1. BaCaSiO4 in P21/m, #11: DFT-r2SCAN theoretical band gap 5.27 eV
2. Au2Ag8InSb in C2/m: MACE-MPA-0 (machine-learned potential) transverse speed of sound in a polycrystal 1.292 km/s, elastic Debye temperature 163.0 K